Simulation summary

compound; space group; case; theory; remark; result
LaSc5Al4; P4/mmm; -; GGA-PBEsol; -; "density of states within about 0.2 eV of the Fermi level 0.589 states/eV per atom; shear modulus (Hill average) 40.62 GPa; Young's modulus (Hill average) 100.7 GPa; elastic constant C11 94.53 GPa; elastic constant C12 44.98 GPa; elastic constant C13 54.94 GPa"
Mg15Ti16RuO48; P1; -; r²SCAN; -; volume 10.2 Å³ per atom
trippkeite CuAs₂O₄; -; +1.5% biaxial strain in the (110) plane; rev-vdW-DF2; doubtful; hole mass (harmonic mean over directions) 2.986 m_e
SrSi₇N₁₀; Pc; nitrogen vacancy (V_N), site 2a at 0.63 0.13 0.3; r²SCAN with HSE06 band edges; further charges may be stable; "zero phonon line (hole capture at charge 0) 2.97 eV; relaxation energy (hole capture at charge 0) 1.07 eV; mean phonon energy (hole capture at charge 0) 72 meV; lower bound on the Huang Rhys factor (hole capture at charge 0) 14.9; classical barrier to nonradiative capture (hole capture at charge 0) 0.84 eV; emission peak if radiative (hole capture at charge 0) 1.90 eV"
C₁₆H₁₂CdN₁₀O₆; P1̄; -; HSE; -; "theoretical least direct gap 3.16 eV; theoretical band gap with spin-orbit coupling 3.10 eV"
Ni₂CoV₂Si₄; I4mm; -; MACE-MPA-0 (machine-learned potential); -; "shear modulus (Hill average) 39.56 GPa; Young's modulus (Hill average) 108.7 GPa; elastic constant C11 193.3 GPa; elastic constant C12 110.7 GPa; elastic constant C13 120.8 GPa; elastic constant C33 202.4 GPa"
Sn₃Rh₆LaSi; P6̄m2; -; r²SCAN; -; "elastic constant (C11) 247 GPa; elastic constant (C12) 129 GPa; elastic constant (C13) 130 GPa; elastic constant (C33) 236 GPa; elastic constant (C44) 94.7 GPa"
Ag₂NiY₃; P4/mmm; -; r²SCAN; -; "lattice constant a 3.487 Å; lattice constant c 10.95 Å; density 6.748 g/cm³; mean distance to the nearest neighbour 3.033 Å"
AgCa₂Si₃; Fmmm; holes; HSE06 + spin-orbit coupling; -; "Seebeck coefficient at 600 K (doping 1e+18 per cm³) -6 μV/K; Seebeck coefficient at 600 K (doping 1e+19 per cm³) -6 μV/K; Seebeck coefficient at 600 K (doping 1e+20 per cm³) -6 μV/K; Seebeck coefficient at 600 K (doping 1e+21 per cm³) -4 μV/K"
Ca₂SbPO₆; Cmcm; -; HSE; -; mean electron mass 0.89 electron masses
SnLi₂S₃(101); C2/c; top layer SnLi2S3, then SnLi2S3, from the bulk band edges; HSE; -; surface electron affinity 4.10 eV
Ca₄Ba₅; I4/mmm; -; r²SCAN; -; "electrons per atom (filled shells, Ba 5p) 6.0; band centre from the Fermi level (filled shells, Ba 5p) -14.64 eV"